Computed values

| Crystal | Space group | System | Method | Remark | Result |
|---|---|---|---|---|---|
| W₅Ta | Cmmm, #65 | (001) slab | r2SCAN | - | surface energy γ 3.43 J m-2 |
| Zr₄P₂Se₃S | Pm, #6 | - | rVV10 | - | near-Fermi-level density of states (DOS, window half-width ≈ 0.4 eV) 0.340 states/eV per atom; GH 29.91 GPa; polycrystalline Young's modulus (Hill) 75.10 GPa; highest Gamma-point phonon wavenumber of the calculated cell 358.7 cm⁻¹; alloy formation enthalpy from the R3̄m parent compounds Zr₂PS₂ and Zr₂PSe₂ 0.948 meV atom⁻¹; Poisson's ratio (Voigt–Reuss–Hill average) 0.255 |
| amorphous Zr₀.₃₁Hf₀.₂₈Ta₀.₂₃Ti₀.₁₈Ox | - | - | r2SCAN+rVV10 | a learned potential made the glass | vibrational specific heat (harmonic, T = 500 K) 0.425 J g⁻¹ K⁻¹; vibrational specific heat (harmonic, T = 600 K) 0.440 J g⁻¹ K⁻¹ |
| Mg₂NaRb₂H₇ | I4/mmm, #139 | - | HSE06 | - | calculated band gap Eg 4.22 eV |
| Al₂Pt₂LaMg | P3̄m1, #164 | - | r2SCAN | - | lowest optical phonon frequency at Γ (imaginary shown as negative) 69.26 cm⁻¹ |
| BaSi₆ | Cmcm, #63 | - | r2SCAN | - | ΔSC 0.58 meV; superconducting gap spread 51 %; London penetration depth λL 58 nm; coherence length in the superconducting state 140 nm; renormalized Sommerfeld coefficient γ0(1 + λep) 9.7 mJ/(K² mol of formula units); spin-summed Fermi-level DOS 0.36 per eV per atom |
| Er₂PoS₂ | Immm, #71 | - | r2SCAN+rVV10 shifted to the HSE06 gap | - | refractive index along the a axis at 589 nm 3.23; real part of the refractive index for E ∥ b at 589 nm 2.59; c-axis refractive index at 589 nm 2.99 |
| FeGaCu₂O₄ | P6̄m2, #187 | under +1.5% shear between [11̄00] and [0001] | SevenNet-0 (machine-learned potential) | - | strain energy per atom 0.150 meV atom⁻¹; τ_shear 0.282 GPa |